First-principles data

Compound & Space group & Method & Refractive index at long wavelengths & Electronic permittivity & Refractive index at 589 nm & Birefringence at long wavelengths & Birefringence at 589 nm & Abbe number \\
\hline
CrHfF$_6$ & I4/mmm, #139 & r²SCAN+U shifted to the HSE06 gap & 1.42 & 2.01 & 1.43 & 0.007 & 0.007 & 68 \\